PBEsol run on cubic Si3As4 (space group Fd-3m, cubic) finished: cell volume = 1101 Å³, number of formula units Z = 8
PET-OMAD-S (machine-learned potential) run on tetragonal Zr2SiGeO8 (space group I-4, tetragonal) finished: volume of the conventional unit cell (24 atoms) = 242.1 Å³
PET-OMat-S (machine-learned potential) run on orthorhombic RuBi2 (space group Pnnm, orthorhombic) finished: cell volume (Z = 2) = 148.1 Å³
BEEF-vdW run on RuSn (space group P213) finished: volume of the unit cell = 141.8 Å³, number of atoms in the cell = 8
r2SCAN+U+rVV10 run on monoclinic Cu4GeO6 (space group C2, monoclinic) finished: conventional cell volume (88 atoms) = 1090 Å³
r2SCAN run on rhombohedral HfTa2W4 (space group R3, rhombohedral) finished: unit cell volume (hexagonal axes) = 2249 Å³, number of formula units Z = 18
r2SCAN run on Y3Co7Cu2 (space group R-3m) finished: unit-cell volume (hexagonal axes) = 533.9 Å³, number of formula units Z = 3
LDA run on tetragonal titanium oxyfluoride (space group P4/mmm, tetragonal) finished: unit cell volume (4 atoms) = 54.33 Å³
r2SCAN+rVV10 run on spinel zinc thiochromite finished: cell volume V (Z = 8) = 990.1 Å³
PBE run on Ta (space group Im-3m) finished: cell volume V (2 atoms) = 36.56 Å³
CHGNet 0.3.0 (machine-learned potential) run on orthorhombic K2PdSe2 (space group Immm, orthorhombic) finished: unit-cell volume (Z = 2) = 286.4 Å³
PBE run on rhombohedral PbSiGe2 (space group R3m, rhombohedral) finished: cell volume V (hexagonal axes) = 327.1 Å³, number of atoms in the cell = 12
rev-vdW-DF2 run on rhombohedral Bi3AsTe6 (space group R3m, rhombohedral) finished: volume of the unit cell (hexagonal axes) = 988.1 Å³, number of formula units Z = 3
r2SCAN+rVV10 run on orthorhombic YSBr (space group Pmmn, orthorhombic) finished: unit cell volume (6 atoms) = 174.4 Å³
MS-PBEl run on TiNb2Ir4Al (space group R-3m) finished: unit cell volume (hexagonal axes) = 366.6 Å³, number of formula units Z = 3
r2SCAN run on Pt6GaSb (space group P4/mmm) finished: unit-cell volume = 126.3 Å³, number of atoms in the cell = 8